Calculated properties

* Ca2LaInN (calcium lanthanum indium nitride) (space group P4/mmm, no. 123): r2SCAN+rVV10 unit cell volume 123.7 Å³, number of formula units Z 1
* CaMnO2Cl (space group C2/m): r2SCAN cell volume V (20 atoms) 322.0 Å³, volume per atom 16.10 Å³
* Co3NiSe2S6 (space group C2/m, no. 12): r2SCAN+rVV10 volume of the unit cell 379.4 Å³, number of atoms in the cell 24
* Y2Re3Ru intermetallic (space group P63/mmc, no. 194): r2SCAN volume of the unit cell (Z = 2) 220.1 Å³, volume per atom 18.34 Å³
* Cs3AgCr2O8 (space group P-3m1): r2SCAN unit-cell volume 265.3 Å³, number of atoms in the cell 14
* ScSeS (space group C2/m, no. 12): r2SCAN conventional cell volume 272.5 Å³, number of formula units Z 4, volume per atom 22.71 Å³
* Co5PtCu6 intermetallic (space group P-62m, no. 189): r2SCAN volume of the unit cell (Z = 1) 141.0 Å³
* Ba2BiNbO6 (barium bismuth niobium oxide) (space group P4/mmm, no. 123): r2SCAN cell volume V 158.0 Å³, number of formula units Z 1
* MgSnO2 (magnesium tin oxide) (space group Pm, no. 6): PET-MAD-S 1.6+D3(BJ) (machine-learned potential) cell volume V 206.3 Å³, number of atoms in the cell 12
* Ga3GeCN3 (space group Pm, no. 6): BEEF-vdW unit cell volume (8 atoms) 96.01 Å³
* Lu2RhAl4Si2 (lutetium rhodium aluminum silicide) (space group I4/mmm, no. 139): r2SCAN volume of the conventional unit cell (Z = 2) 322.0 Å³
* CSiO4 (space group C2221, no. 20): PBEsol volume of the conventional unit cell (24 atoms) 244.7 Å³